compound, symmetry, functional, result
MnIr3Al2, P-3m1, r2SCAN, unit cell volume 163.3 Å³; number of formula units Z 2
Mg2RuH6, Fm-3m, PBEsol, unit-cell volume 284.5 Å³; number of atoms in the cell 36
Ag2O3, Fdd2, r2SCAN, volume of the unit cell 500.3 Å³; number of formula units Z 8
ordered In0.5Al0.5P, P3m1, PBEsol, volume of the conventional unit cell (4 atoms) 91.19 Å³